DFT results

Ru2Mo3N5 in P-6m2 was studied in PET-MAD-S 1.6 (machine-learned potential), where its unit cell volume (Z = 1) equals 103.7 Å³ and its volume per atom equals 10.37 Å³.
ScGaN2 in R-3m was studied in PET-OMat-S (machine-learned potential), where its unit cell volume (hexagonal axes, 12 atoms) equals 128.0 Å³.
Ti2InN in P63/mmc was studied in PET-OMat-S (machine-learned potential), where its unit cell volume equals 116.8 Å³, its number of formula units Z equals 2 and its volume per atom equals 14.60 Å³.
AlZnCuCo in No. 35 was studied in HSE06 (remark: doubtful), where its unit cell volume (8 atoms) equals 103.0 Å³.